Calculated properties

monoclinic Ga₄Pd₇La₃ (C2/m) | r2SCAN | reflectivity (450 nm): 48 % | reflectivity (550 nm): 50 % | reflectivity (633 nm): 51 % | reflectivity (650 nm): 51 %
Ag2CdO4 (I41/amd) | r²SCAN + spin-orbit coupling (remark: The undoped crystal's own electrons and holes change the coefficient by 10 μV/K or more up to 10¹⁸ per cm³ at 600 K and up to 10²⁰ at 900 K, and the second set's often at heavier doping and lower temperature too. Those values, of which some even have their sign reversed, hang on the gap, and on giving electrons and holes the same relaxation time. r2SCAN usually makes a gap too narrow. HSE06 gives these bands a gap of 1.99 eV) | n_i at 600 K: 2.9e+17 per cm³ | n_i at 900 K: 7.1e+18 per cm³